Simulation summary

crystal; space group; functional; remark; result
BeF3K; Pnma; r²SCAN+rVV10; -; total magnetic moment 0.00 μB per formula unit
CoNi4Cu3; P2/m; HLE17; another spin order may be lower; net magnetic moment 3.02 μB/formula unit
AcBrO; P4/nmm; r²SCAN+D4; -; total magnetic moment per formula unit 0.00 μB
Si3N4; I-42m; r²SCAN+rVV10; -; total magnetic moment 0.00 μB/formula unit